Within r2SCAN+U, BaV6O16 in Cm is found to have a V/N of 18.0 Å^3/atom.
rhombohedral bismuth nickel oxide in No. 161 (+2% uniaxial strain along [0001]) was studied in r2SCAN, where its a equals 5.408 Å, its cell parameter along the c axis equals 13.49 Å, its mass per unit volume equals 9.203 g/cc, its ⟨dNN⟩ equals 2.016 Å, its minimum first-shell coordination distance d_min of Ni equals 1.936 Å and its maximum distance from Ni to its first-shell neighbors equals 1.968 Å.